HSE gives a Mg–Mg defect pair (Mg_Hf–Mg_Hf) in o-HfO2 [Pca2_1] (remark: the host may rearrange around Mg_Hf–Mg_Hf(0)) a spin magnetic moment in the 0 charge state of 0 Bohr magnetons.
HSE gives substitutional F on the O site (F_O) in rutile SnO2 [P4_2/mnm] a spin magnetic moment in the +1 charge state of 0 Bohr magnetons.
HSE predicts that a H–B defect pair (H_i–B_Si) in zinc-blende Si0.5Ge0.5 [F-43m] (an ordered alloy) (remark: B_Si–H_i(0) can rearrange into a lower defect) has a spin magnetic moment in the 0 charge state of 0 Bohr magnetons.
HSE gives a F–F defect pair (F_O–F_O) in ZnO a spin magnetic moment in the +2 charge state of 0 Bohr magnetons.
HSE gives a N–O defect pair (N_i–O_N) in AlN (remark: the host may rearrange around O_N–N_i(+1)) a spin magnetic moment in the +1 charge state of 1 Bohr magnetons.
HSE gives a F–Sc defect pair (F_i–Sc_Ga) in GaN (remark: Sc_Ga–F_i can rearrange into a lower defect) a spin magnetic moment in the -1 charge state of 0 Bohr magnetons.
HSE predicts that substitutional vanadium on the Si site adjacent to substitutional B on the Si site in 4H-SiC [P6_3mc] has a spin magnetic moment in the 0 charge state of 0 Bohr magnetons, a spin magnetic moment in the -1 charge state of 1 Bohr magnetons and a spin magnetic moment in the -2 charge state of 2 Bohr magnetons.
HSE predicts that Y on Hf's site next to a vacancy of O in HfZrO4 [Pc] (an ordered alloy) has a spin magnetic moment in the +1 charge state of 0 Bohr magnetons, a spin magnetic moment in the 0 charge state of 1 Bohr magnetons, a spin magnetic moment in the -1 charge state of 0 Bohr magnetons and a spin magnetic moment in the -3 charge state of 0 Bohr magnetons.
HSE predicts that As on Si's site next to Zn on Si's site in diamond cubic Si [Fd-3m] (remark: another spin is within 0.1 eV) has a spin magnetic moment in the +1 charge state of 2 Bohr magnetons.
HSE predicts that a C–C defect pair (C_O–C_O) in alpha-Al2O3 [R-3c] (remark: C_O–C_O(-4) may not be converged; a level of C_O–C_O may be missing) has a spin magnetic moment in the -4 charge state of 0 Bohr magnetons.